Calculated properties

Within the relaxation of a second structure type (r2SCAN), half-Heusler ScPdSb is found to have a calculated change of the functional's gap to the PbFCl-type form of -0.33 eV and a change of volume to the PbFCl-type form of -4.8 %.